crystal & symmetry & system & method & CO adsorption energy from a machine learning potential (structure relaxed with that potential, not DFT) [eV] \\
\hline
trigonal RhAuSn$_{2}$ & P-3m1 & (10-10) face & learned potential, on a structure that it relaxed and DFT didn't & -0.91 \\